DFT results

| Formula | Space group | Theory | Remark | Result |
|---|---|---|---|---|
| Sc2Pt8Bi | P4/mmm | SevenNet-l3i5 (machine-learned potential) | - | cell volume V (11 atoms) 196.0 Å³ |
| H1 I1 K2 S1 | P21/m | PET-MAD-S 1.6 (machine-learned potential) | - | unit cell volume (Z = 2) 314.7 Å³ |
| Cl4 F1 Nb1 | P-1 | r²SCAN+rVV10 | - | unit-cell volume 612.5 Å³; number of formula units Z 4 |
| Hf1 Pt2 Zn1 | Pmmn | r2SCAN | - | conventional cell volume 127.7 Å³; number of atoms in the cell 8; volume per atom 15.96 Å³ |
| Gd4 Se3 Sn1 | I4/mmm | HSE06 | - | unit cell volume 422.1 Å³; number of atoms in the cell 16 |
| KGaBr4 | R3c | r²SCAN+rVV10 | - | volume of the unit cell (hexagonal axes) 3575 Å³; number of atoms in the cell 108; volume per atom 33.10 Å³ |
| Al1 Ga1 P1 Sb1 | Pmm2 | PBEsol | - | unit cell volume 97.35 Å³; number of atoms in the cell 4 |
| Ba2 O6 Re1 Zr1 | Fm-3m | PBE0 | - | volume of the conventional unit cell (40 atoms) 556.8 Å³ |
| Fe2 Ir1 Ti1 | F-43m | r2SCAN | - | volume of the conventional unit cell (16 atoms) 214.2 Å³ |
| Mo1 Se1 Te1 | P-6m2 | vdW-DF | - | unit cell volume 158.3 Å³; number of formula units Z 2 |
| ScRhAs | Pnma | PET-MAD-S 1.6 (machine-learned potential) | - | cell volume V 194.9 Å³; number of formula units Z 4 |
| Co1 Ru1 | R-3m | optB88-vdW | not the ground state | cell volume V (hexagonal axes, 6 atoms) 74.62 Å³; volume per atom 12.44 Å³ |
| Fe5 Ge1 | P-3m1 | SevenNet-0 (machine-learned potential) | - | unit cell volume 70.94 Å³; number of atoms in the cell 6 |
| hexagonal ZnTe | P63mc | bond-order (force field) | - | cell volume (Z = 2) 109.6 Å³ |
| N5 Ta3 | C2/m | r2SCAN | - | unit-cell volume 411.5 Å³; number of formula units Z 4 |
| Ag1 Al2 Sb1 Sn2 | P-6m2 | PET-OMat-S (machine-learned potential) | - | volume of the unit cell (6 atoms) 139.1 Å³ |